{"formula": "Mg6AlO8", "sg": "Fm-3m", "xc": "r2SCAN", "mean atoms-in-molecules (AIM) basin volume for Mg [Å³]": 4.5, "mean atoms-in-molecules (AIM) basin volume for Al [Å³]": 3.1, "mean atoms-in-molecules (AIM) basin volume for O [Å³]": 14.5}
{"formula": "Nb5Mo4Ir", "sg": "#123", "xc": "r2SCAN", "imaginary dielectric function ε2 (interband only) at 3 eV": 20, "imaginary dielectric function ε2 (interband only) at 5 eV": 20}
{"formula": "K4Ti4OI12", "sg": "#8", "xc": "HSE06", "size of the largest magnetic moment inside any titanium atomic sphere [Bohr magnetons]": 1.06}
{"formula": "ThReB4", "sg": "#65", "xc": "r2SCAN + spin-orbit coupling", "remark": "The undoped crystal's own electrons and holes change the coefficient by 10 μV/K or more up to 10²¹ per cm³ at 300 K, up to 10²¹ at 600 K and up to 10²¹ at 900 K, and the second set's often at heavier doping and lower temperature too. Those values, of which some even have their sign reversed, hang on the overlap, and on giving electrons and holes the same relaxation time. r2SCAN can close a real gap. HSE06 gives these bands no gap", "ratio of a-axis electrical conductivity to relaxation time at room temperature without doping [×10¹⁸ per Ω m s]": 230, "ratio of a-axis electrical conductivity to relaxation time at 600 K without doping [×10¹⁸ per Ω m s]": 220, "ratio of a-axis electrical conductivity to relaxation time at 900 K without doping [×10¹⁸ per Ω m s]": 220, "undoped conductivity σ along lattice vector b divided by scattering time τ at room temperature [×10¹⁸ per Ω m s]": 120, "undoped conductivity σ along lattice vector b divided by scattering time τ at 600 K [×10¹⁸ per Ω m s]": 120, "undoped conductivity σ along lattice vector b divided by scattering time τ at 900 K [×10¹⁸ per Ω m s]": 120}
{"formula": "Pt2Si", "sg": "I4/mmm", "case": "dilute Mo solute", "xc": "r2SCAN", "remark": "it replaces Pt; with a chemical potential of -0.92 eV for the replaced atom", "dissolution energy from the elemental solute [eV]": 0.71}
{"formula": "Cd4ZnSe5", "sg": "R3m", "xc": "r2SCAN+rVV10", "mean atoms-in-molecules (AIM) basin volume for Cd [Å³]": 21.8, "mean atoms-in-molecules (AIM) basin volume for Zn [Å³]": 15.8, "mean atoms-in-molecules (AIM) basin volume for Se [Å³]": 33.7}
{"formula": "SrLaTa2O3N3", "sg": "P1", "xc": "r2SCAN", "largest linear electro-optic coefficient [pm/V]": 54.5, "maximum n³r [pm/V]": 1193, "maximum electro-optic figure of merit n³r/ε (ε along the field) [pm/V]": 15.9}
{"formula": "SrCu6Ge2", "sg": "#123", "xc": "r2SCAN", "density of states at the Fermi energy [per eV per atom]": 0.29}
{"formula": "α-SrCN2", "sg": "#62", "case": "mobile electrons", "xc": "HSE06 + spin-orbit coupling", "peak τ-scaled power factor σS²/τ at room temperature [×10¹⁰ W/(m K² s)]": 3.6, "peak τ-scaled power factor σS²/τ at 600 K [×10¹⁰ W/(m K² s)]": 9.9, "peak τ-scaled power factor σS²/τ at 900 K [×10¹⁰ W/(m K² s)]": 17}
{"formula": "MnNiSe2O8", "sg": "#164", "xc": "r2SCAN+rVV10", "remark": "not the ground state", "maximum local spin moment [Bohr magnetons]": 4.509}
{"formula": "Ag2Bi2O2SSe", "sg": "#99", "xc": "vdW-DF2", "volume per atom [Å³ per atom]": 20.8}
{"formula": "Ta (110)/ThO2 (111) stack", "xc": "r2SCAN+rVV10", "remark": "this method failed a lab check: a work of adhesion's change between two substrates", "reversible work per unit area to separate the interface into two free surfaces [J/m2]": 1.57, "work of adhesion (lesser of the work of separation and twice the metal surface energy) [J/m2]": 1.57, "contact angle θ [deg]": 117}
{"formula": "TiW (110) [bcc (110)]/BaSrTi2O6 (100) [perovskite (110)]", "xc": "r2SCAN+rVV10 with HSE06 band edges", "remark": "this method failed a lab check: a barrier's change between two metals on one substrate", "n-type barrier height [eV]": 0.07, "p-type barrier height [eV]": 3.23}
{"formula": "Nb4VB6", "sg": "#65", "xc": "r2SCAN", "Fermi-level DOS projected onto Nb 4d orbitals (per eV per Nb atom)": 0.49, "Fermi-level DOS projected onto V 3d orbitals (per eV per V atom)": 1.17, "Fermi-level DOS projected onto B 2p orbitals (per eV per B atom)": 0.061}
{"formula": "CaO2", "sg": "#71", "case": "-2.25% (100) biaxial strain", "xc": "r2SCAN", "E_strain [meV per atom]": 7.514, "average of the two in-plane principal stresses (tension taken as positive) [GPa]": -4.155}
{"formula": "Ba3Rh4In4", "sg": "#217", "xc": "r2SCAN", "electric field gradient Vzz at In [×10²¹ V/m²]": -17.9, "EFG asymmetry parameter η at the In site": 0.00, "In NQCC (absolute value) [MHz]": 334, "highest In NQR frequency [MHz]": 55.7}
{"formula": "beta-Ga2O3", "sg": "C2/m", "case": "N on O's site next to Zn on Ga's site", "xc": "r2SCAN", "binding energy Eb for N(O)^•••• + Zn(Ga)′ ⇌ (N(O)-Zn(Ga))^••• (> 0 is attractive) [eV]": 1.87, "binding energy Eb for N(O)^•• + Zn(Ga)^× ⇌ (N(O)-Zn(Ga))^•• (> 0 is attractive) [eV]": 1.26, "binding energy Eb for N(O)^• + Zn(Ga)′ ⇌ (N(O)-Zn(Ga))^× (> 0 is attractive) [eV]": 0.53, "binding energy Eb for N(O)^× + Zn(Ga)′ ⇌ (N(O)-Zn(Ga))′ (> 0 is attractive) [eV]": -0.06, "binding energy Eb for N(O)′ + Zn(Ga)′ ⇌ (N(O)-Zn(Ga))′′ (> 0 is attractive) [eV]": -0.72}
{"formula": "sapphire (Al2O3)", "case": "Hf at the Al position (Hf(Al))", "xc": "PBE0", "remark": "some electrons of Hf_Al(-2) may be the host's own", "trap level Et − Ev (2-/-) [eV]": 8.37}
{"formula": "MnIrCo4", "sg": "#216", "xc": "SevenNet-l3i5 (machine-learned potential)", "frequency of the lowest Γ-point optical mode (negative values denote imaginary frequencies) [1/cm]": -32.77}
{"formula": "WFe3Al2", "sg": "#123", "xc": "r2SCAN", "intraband plasma frequency [eV]": 3.19, "root mean square (RMS) electron velocity on the Fermi surface [×10⁵ m/s]": 3.20, "figure of merit ρ0λ [×10⁻¹⁶ Ω m²]": 16.5, "smallest principal plasma frequency [eV]": 2.18, "largest intraband plasma frequency [eV]": 3.59, "ρλ product along the best axis [×10⁻¹⁶ Ω m²]": 13.0}
{"formula": "MnCuAu5", "sg": "#123", "xc": "r2SCAN", "DOS(EF) (with SOC) [per eV per atom]": 0.23}
{"formula": "CeScSb", "sg": "I4/mmm", "xc": "r2SCAN+rVV10", "Ce 5d electron count per atom (filled states)": 2.2, "band center ε_5d − EF of occupied Ce states [eV]": -2.03, "Ce 4f electron count per atom (filled states)": 1.2, "band center ε_4f − EF of occupied Ce states [eV]": -0.48, "Sc 3d electron count per atom (filled states)": 1.9, "band center ε_3d − EF of occupied Sc states [eV]": -1.35}
{"formula": "Rb2Mo(IO3)6", "sg": "R-3", "xc": "r2SCAN", "bandgap pressure coefficient αP [meV/GPa]": 8.5, "calculated band-gap deformation potential dE_g/d ln V [eV]": -0.23, "calculated rate of change of the minimum vertical gap with the natural logarithm of volume [eV]": -0.23, "logarithmic derivative of the magnetic moment with respect to volume": 0.06, "bulk modulus B [GPa]": 26.7}
{"formula": "K2LiSbBr6", "sg": "#148", "case": "Mössbauer signal from 121Sb nuclei", "xc": "r2SCAN+rVV10", "Sb Mössbauer isomer shift with respect to InSb [mm/s]": -9.88, "antimony nuclear quadrupole coupling e²Qq [mm/s]": -0.24, "electric field gradient Vzz at Sb [×10²¹ V/m²]": 0.56, "EFG asymmetry parameter η at the Sb site": 0.00}
{"formula": "LuOBr", "sg": "#166", "xc": "r2SCAN+rVV10", "electric field gradient Vzz at Lu [×10²¹ V/m²]": 0.73, "EFG asymmetry parameter η at the Lu site": 0.00, "Lu NQCC (absolute value) [MHz]": 61.4, "highest Lu NQR frequency [MHz]": 13.2, "electric field gradient Vzz at O [×10²¹ V/m²]": -1.98, "EFG asymmetry parameter η at the O site": 0.00}
{"formula": "PrPdI", "sg": "P-3m1", "xc": "r2SCAN+rVV10", "energy offset between the first and second valence bands [eV]": 1.22}
{"formula": "Cd2HgO3", "sg": "#44", "xc": "r2SCAN", "length of lattice vector a [Å]": 3.636, "cell parameter along the b axis [Å]": 10.93, "length of lattice vector c [Å]": 5.132, "density [g/cm³]": 7.713, "average nearest-neighbor distance [Å]": 2.212}
{"formula": "Lu3GaO", "sg": "#221", "xc": "PBEsol", "heat of formation [eV/atom]": -1.39}
{"formula": "BaNiPdGe2", "sg": "#119", "xc": "r2SCAN", "free-carrier plasma energy without interband screening [eV]": 4.63, "lowest of the three principal unscreened plasma energies [eV]": 3.41, "lowest plasmon energy ħω_pl [eV]": 11.91, "−Re(ε)/Im(ε) at a wavelength of 633 nm": 0.49, "αs (opaque sample) [%]": 45, "luminous transmittance of a 10 nm thick film [%]": 43}
{"formula": "Cu2MnAsO6", "sg": "#1", "xc": "r2SCAN+U", "mean atoms-in-molecules (AIM) basin volume for Cu [Å³]": 9.0, "mean atoms-in-molecules (AIM) basin volume for Mn [Å³]": 8.3, "mean atoms-in-molecules (AIM) basin volume for As [Å³]": 6.0, "mean atoms-in-molecules (AIM) basin volume for O [Å³]": 11.1}
{"formula": "GaSnF4", "sg": "#12", "case": "holes in the valence band", "xc": "r2SCAN + spin-orbit coupling", "600 K Seebeck coefficient when doped to 1e+18 carriers per cubic centimeter [uV/K]": 784, "600 K Seebeck coefficient when doped to 1e+19 carriers per cubic centimeter [uV/K]": 585, "600 K Seebeck coefficient when doped to 1e+20 carriers per cubic centimeter [uV/K]": 386, "600 K Seebeck coefficient when doped to 1e+21 carriers per cubic centimeter [uV/K]": 186}
{"formula": "TlC6OF5", "sg": "#2", "case": "holes in the valence band", "xc": "HSE06 + spin-orbit coupling", "remark": "The holes are so heavy that they may hop rather than move in bands, which the calculation assumes", "peak τ-scaled power factor σS²/τ at room temperature [×10¹⁰ W/(m K² s)]": 3.7, "peak τ-scaled power factor σS²/τ at 600 K [×10¹⁰ W/(m K² s)]": 3.6, "peak τ-scaled power factor σS²/τ at 900 K [×10¹⁰ W/(m K² s)]": 3.3}